At the r2SCAN meta-GGA level, Be1 Mg1 Se6 Zn4 in No. 156 shows a lowest q = 0 optical phonon frequency ν$_{opt}$ (minus sign if imaginary) of 31.96 1/cm, an isotropic average of the lattice thermal conductivity tensor at room temperature of 10.73 W m⁻¹ K⁻¹, a lattice thermal conductivity κ$_⊥$ (normal to c) at room temperature of 12.13 W m⁻¹ K⁻¹ and an average lattice thermal conductivity of the isotopically pure crystal at room temperature of 11.20 W m⁻¹ K⁻¹.
At the HSE06 hybrid DFT level, Ag1 Li3 Te1 in No. 176 shows a lowest q = 0 optical phonon frequency ν$_{opt}$ (minus sign if imaginary) of -65.69 1/cm.
According to DFT (PBEsol), vanadium monoselenide in No. 194 (remark: not the ground state) has a lowest q = 0 optical phonon frequency ν$_{opt}$ (minus sign if imaginary) of 143.3 1/cm.
According to GFN1-xTB (tight binding), niobium diselenide in No. 194 has a lowest q = 0 optical phonon frequency ν$_{opt}$ (minus sign if imaginary) of 26.01 1/cm.
At the DFT (PBEsol) level, Ag1 Cu1 In2 S2 Se2 in No. 1 shows a lowest q = 0 optical phonon frequency ν$_{opt}$ (minus sign if imaginary) of 44.22 1/cm.
According to HSE06 hybrid DFT, fluorite-type PtSn$_2$ in No. 225 (+2% biaxial strain in the (111) plane, other dimensions held) has a lowest q = 0 optical phonon frequency ν$_{opt}$ (minus sign if imaginary) of 114.2 1/cm.
According to DFT (PBEsol), YTi2N3 in I4/mmm (at 4.5 GPa) has a lowest q = 0 optical phonon frequency ν$_{opt}$ (minus sign if imaginary) of 196.4 1/cm.
At the HSE06+D3 level, Al2 Br6 Pb1 in No. 146 shows a lowest q = 0 optical phonon frequency ν$_{opt}$ (minus sign if imaginary) of 24.26 1/cm.
According to r2SCAN meta-GGA, Si3 Sn1 in No. 44 (-0.8% uniaxial strain along [001]) has a lowest q = 0 optical phonon frequency ν$_{opt}$ (minus sign if imaginary) of 50.89 1/cm.
At the HSEsol level, TaVWRu in P4mm shows a lowest q = 0 optical phonon frequency ν$_{opt}$ (minus sign if imaginary) of 131.3 1/cm.
According to DFT (PBEsol), cadmium oxide in No. 160 (-2% uniaxial strain along [0001]) has a lowest q = 0 optical phonon frequency ν$_{opt}$ (minus sign if imaginary) of 44.93 1/cm.
At the SevenNet-0 (machine-learned potential) level, Ga2 O7 Si2 in No. 12 shows a lowest q = 0 optical phonon frequency ν$_{opt}$ (minus sign if imaginary) of 80.55 1/cm.
At the PET-OMAD-S+D3(BJ) (machine-learned potential) level, Al1 Bi1 S6 Sb2 in No. 160 shows a lowest q = 0 optical phonon frequency ν$_{opt}$ (minus sign if imaginary) of 29.54 1/cm.
According to vdW-DF3-opt2, RuPt in P4/mmm (+5.4% shear strain between [100] and [001]) has a lowest q = 0 optical phonon frequency ν$_{opt}$ (minus sign if imaginary) of 138.6 1/cm.
At the PET-MAD-S 1.6 (machine-learned potential) level, As1 B3 P1 Sb1 in No. 156 shows a lowest q = 0 optical phonon frequency ν$_{opt}$ (minus sign if imaginary) of 103.9 1/cm, an isotropic average of the lattice thermal conductivity tensor at room temperature of 159.5 W m⁻¹ K⁻¹, a lattice thermal conductivity κ$_⊥$ (normal to c) at room temperature of 195.6 W m⁻¹ K⁻¹, a phonon thermal conductivity along the c-axis at room temperature of 87.26 W m⁻¹ K⁻¹ and an average lattice thermal conductivity of the isotopically pure crystal at room temperature of 178.9 W m⁻¹ K⁻¹.
At the MACE-MPA-0 (machine-learned potential) level, L12 VRh$_3$ (-1.5% uniaxial strain along [111]) shows a lowest q = 0 optical phonon frequency ν$_{opt}$ (minus sign if imaginary) of 125.5 1/cm.
According to DFT (PBEsol), In2Al5Sb7 in I-4m2 has a lowest q = 0 optical phonon frequency ν$_{opt}$ (minus sign if imaginary) of 32.64 1/cm.
At the r2SCAN meta-GGA level, O4 Rb4 Rh1 in No. 12 shows a lowest q = 0 optical phonon frequency ν$_{opt}$ (minus sign if imaginary) of 73.56 1/cm.
At the Stillinger-Weber (force field) level, Cd4 S3 Se1 Te2 Zn2 in No. 5 shows a lowest q = 0 optical phonon frequency ν$_{opt}$ (minus sign if imaginary) of 74.76 1/cm.
According to HSE06 hybrid DFT, scandium monotelluride in No. 194 (+1.6% biaxial strain in the (0001) plane, other dimensions held) has a lowest q = 0 optical phonon frequency ν$_{opt}$ (minus sign if imaginary) of 72.00 1/cm.
According to PET-OMat-S (machine-learned potential), B4 Bi1 N2 P1 in No. 8 has a lowest q = 0 optical phonon frequency ν$_{opt}$ (minus sign if imaginary) of 80.87 1/cm.
At the r2SCAN meta-GGA level, Al1 As2 In5 P4 in No. 156 shows a lowest q = 0 optical phonon frequency ν$_{opt}$ (minus sign if imaginary) of 33.18 1/cm.
At the PET-OMAD-S (machine-learned potential) level, Ba4 Ge1 Si1 in No. 166 shows a lowest q = 0 optical phonon frequency ν$_{opt}$ (minus sign if imaginary) of 53.53 1/cm.
At the MACE-MPA-0 (machine-learned potential) level, A15 tungsten (+0.5% uniaxial strain along [110]) shows a lowest q = 0 optical phonon frequency ν$_{opt}$ (minus sign if imaginary) of 70.60 1/cm.